DFT results

* SrAl2O(BO3)2 [P312]: DFT-r2SCAN magnetic moment 0.00 μB/formula unit